Within PBE, MgHg<sub>5</sub>S<sub>3</sub>Se<sub>3</sub> [#156] is found to have a volume of the unit cell of 338.0 Å³ and a number of atoms in the cell of 12.

Within PBEsol, TlGaP<sub>2</sub> [#160] is found to have a conventional cell volume (hexagonal axes, 12 atoms) of 281.0 Å³.

Within r2SCAN, Ca<sub>2</sub>ZrPt<sub>4</sub>Ge<sub>3</sub> [#115] is found to have a conventional cell volume of 192.4 Å³ and a number of atoms in the cell of 10.

Within GFN1-xTB (tight binding), Cu [Fm-3m] is found to have a unit cell volume (4 atoms) of 55.88 Å³.

Nb<sub>5</sub>Se<sub>2</sub> [#139] was studied in r2SCAN+rVV10, where its cell volume (14 atoms) equals 264.0 Å³.

CdAu<sub>2</sub>F<sub>8</sub> [#12] was studied in rVV10, where its unit cell volume equals 339.2 Å³ and its number of atoms in the cell equals 22.

Within r2SCAN+U, Al2O3 [C2/m] is found to have a unit cell volume of 736.0 Å³, a number of atoms in the cell of 80 and a volume per atom of 9.200 Å³.

Within PBE, InAl<sub>2</sub>Sb<sub>3</sub> [#156] is found to have a unit cell volume (Z = 1) of 193.2 Å³.